Simulation summary

Y<sub>3</sub>Fe<sub>4</sub>Si<sub>4</sub> (I-43m), neutral yttrium-site vacancy, 33 atoms per supercell, pure elements as reference by r2SCAN+rVV10 → formation energy 3.6 eV
Mo3Mn3Si2 (R32) by r²SCAN → states at the Fermi level per eV per atom of its element (Mo 4d) 0.62, states at the Fermi level per eV per atom of its element (Mn 3d) 0.64, states at the Fermi level per eV per atom of its element (Si 3p) 0.15